Calculated properties

According to DFT-r2SCAN, Ba2Zn4InGe3 [P-4m2] has an unscreened plasma energy of the conduction electrons of 4.09 eV, a smallest principal Drude plasma energy ħω_p of 1.39 eV, a first (lowest) plasmon energy of 11.79 eV, an α_s (opaque sample) of 45 %, a luminous transmittance of a 10 nm thick film of 23 % and a width of the hyperbolic region of 0.00 eV.
According to r2SCAN+rVV10, the hexagonal Ba4PtCuZn2 (0001) surface [P-6m2] (terminated by Ba over PtZn) has a workfunction of 2.58 eV.
According to PBEsol+DMFT, orthorhombic Co3Ni3Ru2 [Pmmm] has a largest persistent d-electron local moment in the paramagnet of 0.606 μ_B, an instantaneous d-shell moment (maximum over sites) of 1.590 μ_B and a quasi-particle mass in units of the bare band mass of 1.745.
According to HISS+SOC, tetragonal Ti2Ni2AlBi [I-42d] has a calculated E_g^dir of 0.611 eV and a hole effective mass (harmonic mean over directions) of 0.863 m0.
According to DFT-r2SCAN, Ba2Zn4Ga3Si [P-4m2] has an absorptive part of the interband relative permittivity at 0.5 eV of 68, an absorptive part of the interband relative permittivity at 0.75 eV of 38, an absorptive part of the interband relative permittivity at 1 eV of 25, an absorptive part of the interband relative permittivity at 1.25 eV of 17, an absorptive part of the interband relative permittivity at 1.5 eV of 18 and an absorptive part of the interband relative permittivity at 2 eV of 18.
At the r2SCAN shifted to the HSE06 gap level, YBO3 [Ama2] shows an a-axis refractive index at 589 nm of 1.82, a refractive index at 589 nm for light polarized along b of 1.73 and a refractive index at 589 nm for light polarized along c of 1.76.
At the DFT-r2SCAN level, orthorhombic ZrScRu [Pmmm] shows a density of states within about 0.4 eV of the Fermi energy of 0.769 states/eV per atom.
At the r2SCAN+rVV10 level, triclinic C16H12BF4FeNO2 [P-1] shows an E above hull of 219 meV atom⁻¹, a cohesive energy (E_coh) of 5.29 eV per atom and a D_calc of 1.78 g cm⁻³.
At the r2SCAN+SOC level, holes in GaAlSb2 [P-4m2] (remark: The undoped crystal's own electrons and holes change the coefficient by 10 μV/K or more up to 10¹⁸ per cm³ at 600 K and up to 10¹⁹ at 900 K, and the second set's often at heavier doping and lower temperature too. Those values hang on the gap, and on giving electrons and holes the same relaxation time. r2SCAN usually makes a gap too narrow. HSE06 gives these bands a gap of 0.86 eV) shows a thermopower S with 1e+18 carriers/cm³ at room temperature of 410 μV/K, a thermopower S with 1e+19 carriers/cm³ at room temperature of 220 μV/K, a thermopower S with 1e+20 carriers/cm³ at room temperature of 77 μV/K and a thermopower S with 1e+21 carriers/cm³ at room temperature of 28 μV/K.
At the r2SCAN+rVV10 level, monoclinic C7H6ClN5Zn [Cc] shows a bulk modulus B_0 of 18 GPa.
At the DFT-r2SCAN level, orthorhombic CoRuAlSi [Pmmm] shows an interband ε_2 averaged over 800–2500 nm of 21.
According to DFT-HSE06, monoclinic In3AsTeSe2 [Cm] has a calculated minimum direct band gap of 1.15 eV, a calculated SOC-corrected band gap of 1.08 eV and a calculated direct band gap with SOC of 1.08 eV.